Computed values

[DFT-r2SCAN] Ba4AgN [P21/c]: Vzz(Ag) = -8.00 ×10²¹ V/m², Ag-site field-gradient asymmetry parameter = 0.42, Vzz(N) = -0.50 ×10²¹ V/m², N-site field-gradient asymmetry parameter = 0.25, N NQCC (absolute value) = 0.245 MHz, maximum nitrogen nuclear quadrupole resonance (NQR) frequency = 0.199 MHz